We ran r²SCAN on Ca2ScIrO6 (P21/c) and found that its formation energy relative to the convex hull is 0.0 meV atom⁻¹, its cohesive energy E_c is 5.87 eV atom⁻¹, its DOS(E_F) is 0.32 per eV per atom, its band-structure Sommerfeld coefficient γ_band is 7.5 mJ/(mol K²), its ρ is 5.78 g/cm3 and its ΔH_f (incl. SOC) is -2.653 eV atom⁻¹.

When InAuPd2Sc4 (R-3m, #166) is calculated with r²SCAN, the formation energy relative to the convex hull is 37 meV atom⁻¹, the cohesive energy E_c is 4.55 eV atom⁻¹, the DOS(E_F) is 0.64 per eV per atom, the band-structure Sommerfeld coefficient γ_band is 12.16 mJ/(mol K²), the ρ is 7.54 g/cm3 and the ΔH_f (incl. SOC) is -0.799 eV atom⁻¹.

We ran r²SCAN on Cr2MnTe4 (Fdd2, #43) and found that its formation energy relative to the convex hull is 78 meV atom⁻¹, its cohesive energy E_c is 3.19 eV atom⁻¹, its DOS(E_F) is 0.37 per eV per atom, its band-structure Sommerfeld coefficient γ_band is 6.09 mJ/(mol K²), its ρ is 6.22 g/cm3 and its ΔH_f (incl. SOC) is -0.429 eV atom⁻¹.

When Zn15Rh (P-6m2, #187) is calculated with r²SCAN, the formation energy relative to the convex hull is 18 meV atom⁻¹, the cohesive energy E_c is 1.83 eV atom⁻¹, the DOS(E_F) is 0.20 per eV per atom, the band-structure Sommerfeld coefficient γ_band is 7.5 mJ/(mol K²) and the ρ is 8.10 g/cm3.

We ran r²SCAN on BiP2O7 (P21/c, #14) and found that its formation energy relative to the convex hull is 116 meV atom⁻¹, its cohesive energy E_c is 4.83 eV atom⁻¹, its DOS(E_F) is 0.20 per eV per atom, its band-structure Sommerfeld coefficient γ_band is 4.6 mJ/(mol K²), its ρ is 4.31 g/cm3 and its ΔH_f (incl. SOC) is -1.875 eV atom⁻¹.

We ran r2SCAN+rVV10 on SnCaP (P4/nmm, #129) and found that its formation energy relative to the convex hull is 0.0 meV atom⁻¹, its cohesive energy E_c is 3.95 eV atom⁻¹, its DOS(E_F) is 0.23 per eV per atom, its band-structure Sommerfeld coefficient γ_band is 1.62 mJ/(mol K²), its ρ is 4.15 g/cm3 and its ΔH_f (incl. SOC) is -0.872 eV atom⁻¹.

We ran r²SCAN on Ru4RhSr10O20 (I4/m, #87) and found that its formation energy relative to the convex hull is 0.0 meV atom⁻¹, its cohesive energy E_c is 5.35 eV atom⁻¹, its DOS(E_F) is 0.07 per eV per atom, its band-structure Sommerfeld coefficient γ_band is 5.6 mJ/(mol K²) and its ρ is 5.88 g/cm3.

We ran r²SCAN on PdSrGe (I41md, #109) and found that its formation energy relative to the convex hull is 34 meV atom⁻¹, its cohesive energy E_c is 4.02 eV atom⁻¹, its DOS(E_F) is 0.42 per eV per atom, its band-structure Sommerfeld coefficient γ_band is 2.97 mJ/(mol K²) and its ρ is 6.14 g/cm3.

When NpTl3I8 (C222, #21) is calculated with r2SCAN+U, the formation energy relative to the convex hull is 70 meV atom⁻¹, the DOS(E_F) is 0.34 per eV per atom, the band-structure Sommerfeld coefficient γ_band is 9.7 mJ/(mol K²), the ρ is 5.44 g/cm3 and the density of states at the Fermi energy including spin-orbit interaction is 0.35 per eV per atom.

We ran r²SCAN on Nb3Sr4O10 (I4/mmm, #139) and found that its formation energy relative to the convex hull is 11 meV atom⁻¹, its cohesive energy E_c is 6.30 eV atom⁻¹, its DOS(E_F) is 0.24 per eV per atom, its band-structure Sommerfeld coefficient γ_band is 9.7 mJ/(mol K²) and its ρ is 5.61 g/cm3.

We ran r²SCAN on MnZrSb2 (C2/m, #12) and found that its formation energy relative to the convex hull is 80 meV atom⁻¹, its cohesive energy E_c is 3.95 eV atom⁻¹, its DOS(E_F) is 0.38 per eV per atom, its band-structure Sommerfeld coefficient γ_band is 3.60 mJ/(mol K²), its ρ is 6.82 g/cm3 and its ΔH_f (incl. SOC) is -0.445 eV atom⁻¹.

We ran r²SCAN on Ba3PtZn3 (C2/m) and found that its formation energy relative to the convex hull is 46 meV atom⁻¹, its cohesive energy E_c is 2.72 eV atom⁻¹, its DOS(E_F) is 0.59 per eV per atom, its band-structure Sommerfeld coefficient γ_band is 9.66 mJ/(mol K²), its ρ is 6.24 g/cm3 and its ΔH_f (incl. SOC) is -0.395 eV atom⁻¹.

When Nb4BSe5 (C2/m, #12) is calculated with r²SCAN, the formation energy relative to the convex hull is 33 meV atom⁻¹, the cohesive energy E_c is 5.43 eV atom⁻¹, the DOS(E_F) is 0.21 per eV per atom, the band-structure Sommerfeld coefficient γ_band is 4.9 mJ/(mol K²) and the ρ is 6.54 g/cm3.

When TiNiRh2 (P4/mmm) is calculated with r²SCAN, the formation energy relative to the convex hull is 3 meV atom⁻¹, the cohesive energy E_c is 5.67 eV atom⁻¹, the DOS(E_F) is 0.79 per eV per atom, the band-structure Sommerfeld coefficient γ_band is 7.48 mJ/(mol K²) and the ρ is 9.87 g/cm3.

When AuFeCl5 (P-1, #2) is calculated with r2SCAN+U+rVV10, the formation energy relative to the convex hull is 84 meV atom⁻¹, the DOS(E_F) is 0.04 per eV per atom, the band-structure Sommerfeld coefficient γ_band is 0.70 mJ/(mol K²), the ρ is 3.90 g/cm3 and the ΔH_f (incl. SOC) is -0.666 eV atom⁻¹.

When Ga3InBa2 (Fmmm, #69) is calculated with r²SCAN, the formation energy relative to the convex hull is 25 meV atom⁻¹, the cohesive energy E_c is 3.07 eV atom⁻¹, the DOS(E_F) is 0.53 per eV per atom, the band-structure Sommerfeld coefficient γ_band is 7.50 mJ/(mol K²) and the ρ is 5.38 g/cm3.

We ran r²SCAN on Cu2InSeS2 (Cc) and found that its formation energy relative to the convex hull is 3 meV atom⁻¹, its cohesive energy E_c is 3.61 eV atom⁻¹, its DOS(E_F) is 0.51 per eV per atom, its band-structure Sommerfeld coefficient γ_band is 7.20 mJ/(mol K²) and its ρ is 5.11 g/cm3.

When Sn8Te4Se3S (R-3m, #166) is calculated with r2SCAN+rVV10, the formation energy relative to the convex hull is 38 meV atom⁻¹, the cohesive energy E_c is 3.41 eV atom⁻¹, the DOS(E_F) is 0.007 per eV per atom, the band-structure Sommerfeld coefficient γ_band is 0.27 mJ/(mol K²), the ρ is 6.24 g/cm3 and the ΔH_f (incl. SOC) is -0.336 eV atom⁻¹.

We ran r²SCAN on In3Ni2Y (P6/mmm, #191) and found that its formation energy relative to the convex hull is 142 meV atom⁻¹, its cohesive energy E_c is 3.73 eV atom⁻¹, its DOS(E_F) is 0.51 per eV per atom, its band-structure Sommerfeld coefficient γ_band is 7.26 mJ/(mol K²) and its ρ is 7.83 g/cm3.

When NiAu2Zn3 (P4/mmm) is calculated with r²SCAN, the formation energy relative to the convex hull is 23 meV atom⁻¹, the cohesive energy E_c is 2.87 eV atom⁻¹, the DOS(E_F) is 0.32 per eV per atom, the band-structure Sommerfeld coefficient γ_band is 4.56 mJ/(mol K²), the ρ is 12.58 g/cm3 and the ΔH_f (incl. SOC) is -0.223 eV atom⁻¹.

When YZn10Al2 (Fmmm) is calculated with r²SCAN, the formation energy relative to the convex hull is 24 meV atom⁻¹, the cohesive energy E_c is 2.19 eV atom⁻¹, the DOS(E_F) is 0.22 per eV per atom, the band-structure Sommerfeld coefficient γ_band is 6.8 mJ/(mol K²) and the ρ is 6.57 g/cm3.

We ran r²SCAN on CaCu9Ag2 (R-3m) and found that its formation energy relative to the convex hull is 37 meV atom⁻¹, its cohesive energy E_c is 3.61 eV atom⁻¹, its DOS(E_F) is 0.31 per eV per atom, its band-structure Sommerfeld coefficient γ_band is 8.9 mJ/(mol K²) and its ρ is 8.18 g/cm3.

We ran r²SCAN on AgSr6Ba3 (P21/m, #11) and found that its formation energy relative to the convex hull is 69 meV atom⁻¹, its cohesive energy E_c is 1.97 eV atom⁻¹, its DOS(E_F) is 0.79 per eV per atom, its band-structure Sommerfeld coefficient γ_band is 18.7 mJ/(mol K²) and its ρ is 3.20 g/cm3.

When Y3RuIr2 (P-3m1) is calculated with r²SCAN, the formation energy relative to the convex hull is 21 meV atom⁻¹, the cohesive energy E_c is 6.19 eV atom⁻¹, the DOS(E_F) is 0.36 per eV per atom, the band-structure Sommerfeld coefficient γ_band is 5.10 mJ/(mol K²), the ρ is 10.54 g/cm3 and the ΔH_f (incl. SOC) is -0.690 eV atom⁻¹.

When AuCa (Cmcm, #63) is calculated with r²SCAN, the formation energy relative to the convex hull is 0.0 meV atom⁻¹, the cohesive energy E_c is 3.60 eV atom⁻¹, the DOS(E_F) is 0.63 per eV per atom, the band-structure Sommerfeld coefficient γ_band is 2.96 mJ/(mol K²), the ρ is 7.81 g/cm3 and the ΔH_f (incl. SOC) is -0.854 eV atom⁻¹.

We ran r²SCAN on Al3Au5 (Cm, #8) and found that its formation energy relative to the convex hull is 54 meV atom⁻¹, its cohesive energy E_c is 3.79 eV atom⁻¹, its DOS(E_F) is 0.21 per eV per atom, its band-structure Sommerfeld coefficient γ_band is 4.00 mJ/(mol K²), its ρ is 12.56 g/cm3 and its ΔH_f (incl. SOC) is -0.320 eV atom⁻¹.

We ran r²SCAN on Pt2ZrGe (Cmcm) and found that its formation energy relative to the convex hull is 63 meV atom⁻¹, its cohesive energy E_c is 6.18 eV atom⁻¹, its DOS(E_F) is 0.42 per eV per atom, its band-structure Sommerfeld coefficient γ_band is 4.00 mJ/(mol K²), its ρ is 13.67 g/cm3 and its ΔH_f (incl. SOC) is -0.928 eV atom⁻¹.

We ran r²SCAN on Ga2Co3Tb (P6/mmm, #191) and found that its formation energy relative to the convex hull is 72 meV atom⁻¹, its DOS(E_F) is 0.57 per eV per atom, its band-structure Sommerfeld coefficient γ_band is 8.04 mJ/(mol K²), its ρ is 8.90 g/cm3 and its net magnetic moment excluding 4f moments is 0.00 μB per formula unit.

We ran r²SCAN on Ag6Cu (C2/m, #12) and found that its formation energy relative to the convex hull is 49 meV atom⁻¹, its cohesive energy E_c is 2.97 eV atom⁻¹, its DOS(E_F) is 0.27 per eV per atom, its band-structure Sommerfeld coefficient γ_band is 4.41 mJ/(mol K²) and its ρ is 10.23 g/cm3.

We ran r²SCAN on GaRh2SrSi (P4/nmm, #129) and found that its formation energy relative to the convex hull is 13 meV atom⁻¹, its cohesive energy E_c is 4.90 eV atom⁻¹, its DOS(E_F) is 0.39 per eV per atom, its band-structure Sommerfeld coefficient γ_band is 4.55 mJ/(mol K²) and its ρ is 7.20 g/cm3.

When Mg3IrCu (Cmcm) is calculated with r²SCAN, the formation energy relative to the convex hull is 66 meV atom⁻¹, the cohesive energy E_c is 3.46 eV atom⁻¹, the DOS(E_F) is 0.34 per eV per atom, the band-structure Sommerfeld coefficient γ_band is 4.05 mJ/(mol K²), the ρ is 6.73 g/cm3 and the ΔH_f (incl. SOC) is -0.211 eV atom⁻¹.

We ran r²SCAN on Ni2Ir (Immm) and found that its formation energy relative to the convex hull is 33 meV atom⁻¹, its cohesive energy E_c is 5.46 eV atom⁻¹, its DOS(E_F) is 0.84 per eV per atom, its band-structure Sommerfeld coefficient γ_band is 5.94 mJ/(mol K²), its ρ is 14.28 g/cm3 and its ΔH_f (incl. SOC) is 0.007 eV atom⁻¹.